Simulation summary

At the DFT-LDA level, WHf2 [Cmmm, orthorhombic] shows a unit cell volume of 221.0 Å³, a number of atoms in the cell of 12 and a volume per atom of 18.42 Å³. At the r²SCAN level, titanium monoantimonide [P63/mmc, hexagonal] shows a unit-cell volume (Z = 4) of 174.6 Å³. According to GGA-PBEsol, yttrium orthoarsenate [P6222, hexagonal] has a volume of the unit cell (18 atoms) of 412.0 Å³. According to GGA-PBEsol, In4Ni4Ca3 [I-43m, cubic] has a cell volume V (22 atoms) of 454.7 Å³.